KFeNp₂S₄ in Cmcm, #63 was studied in DFT (r2SCAN), where its volume equals 23.9 Å³ per atom. Within DFT (r2SCAN), BaSrMnCu₂As₂O₂ in I4mm, #107 is found to have a volume of 17.2 Å³ per atom. Within rev-vdW-DF2, ZnInGaTe₄ in I-4, #82 is found to have a volume of 32.8 Å³ per atom. SrPt₂Zn₂ in I4/mmm, #139 was studied in DFT (r2SCAN), where its volume equals 19.2 Å³ per atom. Within r2SCAN+rVV10, PbPt₂Te₃ in P-3m1, #164 is found to have a volume of 25.9 Å³ per atom. Within DFT (r2SCAN), Ta₃Co₂Mo₄ in P-3m1, #164 is found to have a volume of 15.5 Å³ per atom. Within DFT (r2SCAN), Cs₂K₃PuO₆ in C2/m, #12 is found to have a volume of 20.9 Å³ per atom. Within PET-OMat-S (machine-learned potential), WPt₂Co in Cmcm, #63 is found to have a volume of 14.3 Å³ per atom.